First-principles data

According to SCAN, Sr2ZrRuO6 [I4/m] (remark: another spin order may be lower) has a net magnetic moment of 2.0 μB per formula unit.
According to mBEEF, TiCo5 [F-43m] (remark: doubtful; another spin order may be lower) has a net magnetic moment of 6.94 μB per formula unit.
According to r2SCAN, Fe2CoNi [P4/mmm] has a net magnetic moment of 8.67 μB per formula unit.
According to r2SCAN, Ni2Pd3Pt [P4/mmm] has a net magnetic moment of 3.16 μB per formula unit.
According to r2SCAN, Nb4MoC5 [I4/m] has a net magnetic moment of 0.00 μB per formula unit.
At the TPSSh level, KGdSe2 [R-3m] (remark: other calculations of this phase find no net moment) shows a net magnetic moment of 7.0 μB per formula unit.
According to r2SCAN, Ti2TcSn [P4/mmm] has a net magnetic moment of 0.00 μB per formula unit.
At the r2SCAN level, CaLa3Ir [P21] shows a net magnetic moment of 0.00 μB per formula unit.
According to r2SCAN+U, BaSmCuFeO5 [P4mm] (remark: 4f moments left out) has a net magnetic moment of 0.00 μB per formula unit.
At the OFR2 level, CeCu2Si2 [I4/mmm] shows a net magnetic moment of 0.00 μB per formula unit.
According to r2SCANh, Li2VSiO5 [P4/nmm] (remark: the magnetic order is undecided) has a net magnetic moment of 0.00 μB per formula unit.
At the r2SCAN+D4 level, N2BrCl [Imma] shows a net magnetic moment of 0.00 μB per formula unit.
At the r2SCAN level, Y6Nb3C8 [P-31m] shows a net magnetic moment of 0.86 μB per formula unit.
At the r2SCAN level, Nb2Pd [Fmmm] shows a net magnetic moment of 0.00 μB per formula unit.
At the r2SCAN level, Ba2NiRuTe6 [P2] (remark: the magnetic order is undecided) shows a net magnetic moment of 0.07 μB per formula unit.
At the r2SCAN level, CeZnCd [P63/mmc] (remark: another spin order may be lower) shows a net magnetic moment of 1.38 μB per formula unit.
At the AM05 level, Ni3Pd3InSn [Pmm2] (remark: another spin order may be lower) shows a net magnetic moment of 1.47 μB per formula unit.
According to PBEsol, ZrSiSe [P4/nmm] has a net magnetic moment of 0.00 μB per formula unit.
At the HSE06 level, WCo8 [I4/mmm] shows a net magnetic moment of 15.06 μB per formula unit.
According to r2SCAN, La2Mg2Ni15 [R-3m] has a net magnetic moment of 5.39 μB per formula unit.
According to r2SCAN, Y3SiTe2 [C2/m] has a net magnetic moment of 0.00 μB per formula unit.
At the r2SCAN level, BeGaB [F-43m] shows a net magnetic moment of 0.00 μB per formula unit.
At the HSE06 level, Mg2Mn3O8 [R-3m] (remark: the magnetic order is undecided) shows a net magnetic moment of 9.00 μB per formula unit.
At the r2SCAN+rVV10 level, Ba2ZnUO6 [Fm-3m] shows a net magnetic moment of 0.00 μB per formula unit.